Compound, Symmetry, Case, Method, Remark, Result
SnPt3S8, C2/m, -, PET-MAD-S 1.6+D3(BJ) (machine-learned potential), -, lowest optical phonon frequency at Γ (imaginary shown as negative) 33.59 cm⁻¹
tetragonal Ta₂MoLi, #123, -, HSE, -, lowest optical phonon frequency at Γ (imaginary shown as negative) 82.94 cm⁻¹
rhombohedral Cd₄HgSTe₄, #160, -, PET-MAD-S 1.6+D3(BJ) (machine-learned potential), -, lowest optical phonon frequency at Γ (imaginary shown as negative) 15.72 cm⁻¹
trigonal BeZn₃Te₄, #156, -, r²SCAN, -, lowest optical phonon frequency at Γ (imaginary shown as negative) 37.18 cm⁻¹; direction-averaged lattice contribution to the thermal conductivity at 300 K 15.67 W/m·K; lattice thermal conductivity perpendicular to the c axis at 300 K 16.71 W/m·K; κph ∥ c at 300 K 13.60 W/m·K; directionally averaged lattice thermal conductivity at 300 K without isotope scattering 16.35 W/m·K
cubic CaAgBi, #216, -, r²SCAN, -, lowest optical phonon frequency at Γ (imaginary shown as negative) 103.2 cm⁻¹
tetragonal In₂GaPSb₂, #115, -, PET-OMat-S (machine-learned potential), -, lowest optical phonon frequency at Γ (imaginary shown as negative) 33.77 cm⁻¹
inverse Heusler Mn₂RuSn, #216, "-1.5% biaxial strain in the (111) plane, other dimensions held", GGA-PBEsol, doubtful, lowest optical phonon frequency at Γ (imaginary shown as negative) 210.4 cm⁻¹
tetragonal RbCl₂F, #123, +0.5% uniaxial strain along [100], PET-MAD-S 1.6 (machine-learned potential), -, lowest optical phonon frequency at Γ (imaginary shown as negative) 64.74 cm⁻¹
hexagonal PbAt₂, #186, +1.2% uniaxial strain along [11-20], r2SCAN+rVV10, -, lowest optical phonon frequency at Γ (imaginary shown as negative) 13.45 cm⁻¹
tetragonal YNbGa, #129, -, PET-MAD-S 1.6 (machine-learned potential), -, lowest optical phonon frequency at Γ (imaginary shown as negative) 93.08 cm⁻¹
tetragonal Ca₂AlNbO₆, #87, on the lattice of Sr2AlNbO6, SevenNet-l3i5 (machine-learned potential), -, lowest optical phonon frequency at Γ (imaginary shown as negative) -112.3 cm⁻¹
Mo3S3Se2Te, P3m1, "+1.6% uniaxial strain along [1-100], other dimensions held", BEEF-vdW, -, lowest optical phonon frequency at Γ (imaginary shown as negative) 10.24 cm⁻¹
monoclinic TiTaWMo, #6, -, EAM (force field), -, lowest optical phonon frequency at Γ (imaginary shown as negative) 94.25 cm⁻¹
trigonal BeS, #164, -, r2SCAN+D3(BJ), -, lowest optical phonon frequency at Γ (imaginary shown as negative) 171.6 cm⁻¹
cubic MnFeAl₂, #225, -, GGA-PBEsol, -, lowest optical phonon frequency at Γ (imaginary shown as negative) 212.4 cm⁻¹
CdHg3S4, P-43m, -, HSE, -, lowest optical phonon frequency at Γ (imaginary shown as negative) 26.32 cm⁻¹